{"formula": "(231)-oriented TiIrGe surface", "sg": "Ima2", "xc": "r2SCAN meta-GGA", "E_surf [J/m^2]": 1.57}
{"formula": "Ru2SeS3", "sg": "R-3", "case": "(02-21) surface", "xc": "r2SCAN+rVV10", "E_surf [J/m^2]": 1.81}
{"formula": "(101)-oriented YCo9Si4 surface", "sg": "I4/mcm", "xc": "r2SCAN meta-GGA", "E_surf [J/m^2]": 2.28}
{"formula": "(001)-oriented uranyl iodate surface", "sg": "P2_1/c", "case": "O termination above I, a half-occupied layer of O and O", "xc": "r2SCAN meta-GGA", "E_surf [J/m^2]": 0.33}